First-principles data

GGA-PBEsol gives TaAs (I41md) a unit cell volume of 136.7 Å³ and a number of atoms in the cell of 8.
GGA-PBE predicts that Ge$_3$Si (R$\bar{3}$m) has a unit cell volume (hexagonal axes) of 548.3 Å³, a number of formula units Z of 6 and a volume per atom of 22.85 Å³.
GGA-PBEsol predicts that W4Cu3 (P6/mmm) has a unit-cell volume of 95.92 Å³ and a number of atoms in the cell of 7.
CHGNet 0.3.0 (machine-learned potential) gives anatase titania a unit cell volume of 140.6 Å³, a number of formula units Z of 4 and a volume per atom of 11.72 Å³.
rSCAN gives zinc telluride (ZnTe) (F$\bar{4}$3m) a unit cell volume of 226.4 Å³ and a number of atoms in the cell of 8.
HSE06 hybrid DFT gives CdInPSe (R3m) a unit cell volume (hexagonal axes, Z = 3) of 326.4 Å³.
MACE-MPA-0 (machine-learned potential) gives Mg$_2$Sc$_6$C (Fm$\bar{3}$m) a unit cell volume (36 atoms) of 791.6 Å³.
r2SCAN meta-GGA gives Ta$_2$Mo$_3$ (R$\bar{3}$m) a volume of the conventional unit cell (hexagonal axes) of 247.2 Å³ and a number of formula units Z of 3.
GGA-PBE predicts that SnSi3S8 (C2) has a cell volume V (24 atoms) of 598.7 Å³.
GGA-PBE predicts that NdPt3B (P4mm) has a unit cell volume of 83.45 Å³, a number of atoms in the cell of 5 and a volume per atom of 16.69 Å³.
DFT-LDA predicts that Ti$_6$RuPd (Pm$\bar{3}$) has a unit cell volume of 119.4 Å³ and a number of formula units Z of 1.
r²SCAN+U gives NaCoF$_4$ (Fdd2) a conventional cell volume (Z = 8) of 585.6 Å³.
r²SCAN+rVV10 gives BaThTe4 (C2/m) a volume of the unit cell of 847.9 Å³, a number of formula units Z of 4 and a volume per atom of 35.33 Å³.
r²SCAN+rVV10 predicts that LaTiAu2Zn (I-4m2) has a unit-cell volume of 208.7 Å³ and a number of formula units Z of 2.
GGA-PBE gives Fe$_3$Co$_2$ (P4/mmm) a unit-cell volume (10 atoms) of 115.1 Å³ and a volume per atom of 11.51 Å³.
GGA-PBE gives double perovskite Ca$_2$NiOsO$_6$ a volume of the unit cell (20 atoms) of 230.4 Å³.
GGA-PBEsol predicts that CaCdSi2N4 (I-4) has a volume of the conventional unit cell (16 atoms) of 190.3 Å³.
r²SCAN+rVV10 predicts that InAl$_3$STe$_5$ (Cm) has a volume of the conventional unit cell of 601.6 Å³, a number of formula units Z of 2 and a volume per atom of 30.08 Å³.
PBE+D3(BJ) predicts that SiPCl (P1) (remark: doubtful: it relaxed to a cell whose proportions differ from the given one's by over 8%) has a unit cell volume (Z = 2) of 152.7 Å³ and a volume per atom of 25.45 Å³.
vdW-DF3-opt2 gives Ni$_2$AgIn$_4$ (R$\bar{3}$m) a cell volume V (hexagonal axes, 21 atoms) of 418.8 Å³.
MACE-MPA-0 (machine-learned potential) predicts that Pb2TiSnO6 (I4mm) has a cell volume V of 270.4 Å³ and a number of formula units Z of 2.
r2SCAN meta-GGA predicts that NbV2Rh3 (P4/mmm) has a unit cell volume (6 atoms) of 85.68 Å³ and a volume per atom of 14.28 Å³.
optB88-vdW gives PtTe5 (Cmmm) a unit cell volume of 366.1 Å³ and a number of atoms in the cell of 12.
GGA-PBEsol predicts that FeIr$_2$Rh (Pmm2) (remark: not the ground state) has a conventional cell volume (4 atoms) of 53.00 Å³.